compound, space group, case, theory, remark, result
PaK5F9, Cmc21, -, r²SCAN, -, magnetisation μ_0M 0.045 T
IrRu3La2, R-3m, -, r²SCAN, -, Fermi-level DOS projected onto La 5d orbitals (per eV per La atom) 0.25; Fermi-level DOS projected onto La 4f orbitals (per eV per La atom) 0.065; Fermi-level DOS projected onto Ru 4d orbitals (per eV per Ru atom) 1.28; Fermi-level DOS projected onto Ir 5d orbitals (per eV per Ir atom) 1.00
NiZrSi, P4/nmm, -, PET-OMat-S (machine-learned potential), without LO-TO splitting, highest Γ-point phonon frequency 364 cm⁻¹
ordered Cs0.5K2.5As, P3m1, using the CsK5P2 cell parameters, PET-OMAD-S (machine-learned potential), -, elastic stiffness coefficient c44 6.55 GPa; ν (Hill average) 0.290; polycrystalline longitudinal sound velocity 3.161 km s⁻¹; transverse elastic wave velocity in the polycrystal 1.718 km s⁻¹; Debye temperature from elastic constants 173.3 K
CdTe, -, cadmium-site indium, HSE, -, net spin magnetic moment m_s at defect charge +1 0 μ_B
luzonite-type In0.75Ga0.25As, P-43m, 300 K, r2SCAN+rVV10, -, ω at 50% κ_ph accumulation 39 cm⁻¹; ω at 90% κ_ph accumulation 86 cm⁻¹
Eu2BN2I, R-3m, -, r2SCAN shifted to the HSE06 gap, -, calculated absorption onset energy minus bandgap 0.41 eV; energy at which direct absorption first reaches 10 per micrometre 2.50 eV; direct absorption coefficient at 589 nm 0.81 per μm; maximum theoretical PV efficiency for a 0.5-micrometer-thick absorber (direct absorption only) 17.7 %
EuAgScS3, C2/m, -, r²SCAN, -, maximum sphere-projected spin moment 6.77 μ_B
Sr2MgPd2, C2/m, -, r²SCAN, -, Pd 4d orbital occupancy per atom 9.7; mean energy of the filled palladium 4d states measured from the Fermi level -2.77 eV
ordered Mg0.5Zn0.5S, Pna21, (110) surface plane, r²SCAN, -, surface energy σ 0.54 J m⁻²
Ga2Ag2Se3S, C2, -, r²SCAN, -, distance to the convex hull 2 meV per atom; cohesive energy of the solid 3.31 eV/atom; density 5.42 g/cm^3
Zr2Pd–Si(111) interface, -, -, r2SCAN with HSE06 band edges, this method failed its lab check, electron Schottky barrier 0.29 eV; hole Schottky barrier 0.83 eV